GGA-PBE run on Al2AsSb [No. 156] finished: conventional cell volume (4 atoms) = 107.2 Å³
r²SCAN run on TiTaSi [I4/mmm] finished: conventional cell volume (12 atoms) = 186.8 Å³
SevenNet-l3i5 (machine-learned potential) run on L10 MnNi [No. 123] finished: conventional cell volume = 24.83 Å³, number of formula units Z = 1
GGA-PBEsol run on LiTlTe2 [No. 122] finished: conventional cell volume = 533.5 Å³, number of atoms in the cell = 16
r²SCAN run on CsZr2XeS4 [No. 10] finished: conventional cell volume = 215.4 Å³, number of formula units Z = 1
GGA-PBEsol run on MgZnCd2O4 [Pmmm] finished: conventional cell volume = 92.78 Å³, number of formula units Z = 1
GGA-PBEsol run on La2BiSbO8 [No. 82] finished: conventional cell volume (Z = 2) = 345.3 Å³
r²SCAN run on Cu2ZrGeO6 [Ibca] finished: conventional cell volume = 869.6 Å³, number of atoms in the cell = 80, volume per atom = 10.87 Å³
r²SCAN run on half-Heusler LiMgAs finished: conventional cell volume (Z = 4) = 234.2 Å³
HISS run on ZnScS2 [No. 166] finished: conventional cell volume (hexagonal axes) = 209.9 Å³, number of formula units Z = 3
HSE run on LuAgCuAl [No. 216] finished: conventional cell volume = 285.0 Å³, number of atoms in the cell = 16
r²SCAN run on Ta2Nb3S2 [No. 139] finished: conventional cell volume (Z = 2) = 243.9 Å³